Calculated properties

AsNbZr (#139), (001) biaxial strain, ε = -1.6%; PBEsol+DMFT; coefficient of the T-linear term in the electronic heat capacity 3.501 mJ/(mol K²)
AgAsSr2 (#38); r2SCAN+rVV10; E_hull 111 meV per atom; crystal binding energy relative to isolated atoms 3.36 eV per atom; density of states at the Fermi level 0.08 per eV per atom; bare Sommerfeld coefficient 0.76 mJ/(mol K²); density ρ 5.13 g/cm³
IrPt (#59); PBEsol; softest optical mode frequency at q = 0 (negative if unstable) 90.26 cm-1; mean linear expansion coefficient α at 300 K 6.984 ppm/K; heat-capacity-weighted average of the mode Grüneisen parameters at 300 K 2.475; Cp (300 K) 50.40 J/(mol K); S at 298.15 K 74.98 J/(mol K)
FeIr6Ga5 (Immm); r²SCAN; E_hull 7 meV per atom; crystal binding energy relative to isolated atoms 5.54 eV per atom; density of states at the Fermi level 0.38 per eV per atom; bare Sommerfeld coefficient 10.7 mJ/(mol K²); density ρ 15.65 g/cm³; formation energy with SOC -0.380 eV per atom
N2SiTi3 (#194); r²SCAN; E_hull 42 meV per atom; crystal binding energy relative to isolated atoms 6.23 eV per atom; density of states at the Fermi level 0.39 per eV per atom; bare Sommerfeld coefficient 5.46 mJ/(mol K²); density ρ 4.89 g/cm³
HfN2TaTi2 (#6); PBEsol+DMFT; coefficient of the T-linear term in the electronic heat capacity 7.752 mJ/(mol K²)
YCoIrSi2 (I-4m2); r²SCAN; E_hull 0.0 meV per atom; crystal binding energy relative to isolated atoms 6.03 eV per atom; density of states at the Fermi level 0.37 per eV per atom; bare Sommerfeld coefficient 4.35 mJ/(mol K²); density ρ 8.49 g/cm³; formation energy with SOC -0.964 eV per atom
Cu2O5Sr2 (#55), -1% [001] uniaxial strain; PBEsol+DMFT; coefficient of the T-linear term in the electronic heat capacity 2.646 mJ/(mol K²)
AlRh2Ta(110) (#123), film thickness 4.1 Å; PBEsol+DMFT; coefficient of the T-linear term in the electronic heat capacity 6.848 mJ/(mol K²)
As5Ba3WY (#2); PET-MAD, harmonic, at constant volume, on a structure that the potential relaxed and DFT didn't; harmonic vibrational heat capacity at T = 298 K using a machine-learning force field (MLFF) 240 J/(mol K)
COTi2 (#141); PBEsol+DMFT; coefficient of the T-linear term in the electronic heat capacity 4.748 mJ/(mol K²)
PS3Sc4 (#65); r²SCAN; E_hull 2 meV per atom; crystal binding energy relative to isolated atoms 5.59 eV per atom; density of states at the Fermi level 0.45 per eV per atom; bare Sommerfeld coefficient 8.56 mJ/(mol K²); density ρ 3.54 g/cm³
V6CrAl (Pm-3); r²SCAN; E_hull 64 meV per atom; crystal binding energy relative to isolated atoms 4.46 eV per atom; density of states at the Fermi level 0.83 per eV per atom; bare Sommerfeld coefficient 15.68 mJ/(mol K²); density ρ 5.98 g/cm³
Co2Fe8Si (#12); r²SCAN; E_hull 53 meV per atom; crystal binding energy relative to isolated atoms 4.80 eV per atom; density of states at the Fermi level 0.46 per eV per atom; bare Sommerfeld coefficient 12.0 mJ/(mol K²); density ρ 7.80 g/cm³
BaCu2GeS4 (#152); r²SCAN; entropy of lattice vibrations at 50 K 31.2 J/(mol K); entropy of lattice vibrations at 100 K 91.2 J/(mol K); entropy of lattice vibrations at 200 K 191.2 J/(mol K); entropy of lattice vibrations at 298 K 261.6 J/(mol K); entropy of lattice vibrations at 600 K 395.2 J/(mol K); entropy of lattice vibrations at 1000 K 495.2 J/(mol K)
AsLa4PSe2 (#10); r2SCAN+rVV10; E_hull 0.0 meV per atom; crystal binding energy relative to isolated atoms 5.73 eV per atom; density of states at the Fermi level 0.40 per eV per atom; bare Sommerfeld coefficient 7.52 mJ/(mol K²); density ρ 6.00 g/cm³